Computed values

CCo4Fe2Ge2 (space group I4/mmm, #139)
functional: r2SCAN+SOC
local orbital moment on Co for spin quantisation along the c axis: 0.031 Bohr magnetons
cobalt orbital moment m_orb for S ∥ a: 0.043 Bohr magnetons
carbon orbital moment m_orb for S ∥ a: -0.001 Bohr magnetons

Mg4IrPtGe2 (space group P-6m2)
functional: DFT-r2SCAN
shear modulus: 63.8 GPa
Young's modulus (Y): 160 GPa
Poisson ratio (ν): 0.25
mass density: 7.51 g cm⁻³
bulk modulus: 102 GPa
universal anisotropy index A^U: 0.29

CuIrRhTi (space group Pmmm, #47)
functional: DFT-r2SCAN
bulk modulus: 240 GPa

GePdSi2Sr (space group I4mm, #107)
functional: DFT-r2SCAN
ωp: 5.03 eV
root-mean-square Fermi velocity: 7.80 ×10⁵ m/s
bulk resistivity × electron mean free path: 16.2 ×10⁻¹⁶ Ω m²
minimum plasma energy ħω_p: 3.80 eV
maximum Drude plasma frequency: 5.55 eV
ρλ product along the best axis: 14.0 ×10⁻¹⁶ Ω m²

Ba2HoCu4O8 (space group Cmmm)
functional: DFT-r2SCAN
ωp: 2.40 eV
root-mean-square Fermi velocity: 4.47 ×10⁵ m/s
bulk resistivity × electron mean free path: 39.7 ×10⁻¹⁶ Ω m²
minimum plasma energy ħω_p: 0.53 eV
maximum Drude plasma frequency: 3.97 eV
ρλ product along the best axis: 15.0 ×10⁻¹⁶ Ω m²

AgAl3As2Te2 (space group P-4m2, #115), hole transport
functional: r2SCAN+SOC
remark: The undoped crystal's own electrons and holes change the coefficient by 10 μV/K or more up to 10¹⁸ per cm³ at 900 K, and the second set's often at heavier doping and lower temperature too. Those values hang on the gap, and on giving electrons and holes the same relaxation time. r2SCAN usually makes a gap too narrow. HSE06 gives these bands a gap of 1.46 eV
largest ratio of power factor to scattering time at 300 K: 34 ×10¹⁰ W/(m K² s)
largest ratio of power factor to scattering time at 600 K: 54 ×10¹⁰ W/(m K² s)
largest ratio of power factor to scattering time at 900 K: 64 ×10¹⁰ W/(m K² s)

Pt5SSe8Te (space group P3m1, #156)
functional: rev-vdW-DF2
volume: 20.6 Å^3/atom

Cs3Nd2TbTe6 (space group C2/m, #12)
functional: r2SCAN+rVV10 shifted to the HSE06 gap
remark: 4f levels left out
computed absorption edge offset above Eg: 0.76 eV
direct optical absorption onset E_onset at 10 μm⁻¹: 2.74 eV
α_dir(589 nm): 0.00 per μm
ideal solar cell efficiency η (thickness L = 0.5 μm, direct absorption): 6.7 %

Y3ScO6 (space group Cmc21), Cl on O's site, site 8b at 0.16 0.01 0.27
functional: r2SCAN with HSE06 band edges
remark: further charges may be stable
trap level Et − Ev (+/0): 4.61 eV
trap depth Ec − Et (+/0): 0.78 eV

AsMn2Te (space group P-6m2, #187)
functional: DFT-r2SCAN
DOS at EF: 0.41 per eV per atom

ZrMn2 (space group P63/mmc)
functional: DFT-r2SCAN
net magnetization: 0.00 μB/atom

ZrSe2/phosphorene bilayer
functional: r2SCAN+rVV10
interlayer binding energy per unit area: 16.7 meV/Å^2
interlayer separation: 3.43 Å
interface dipole barrier: 0.0865 eV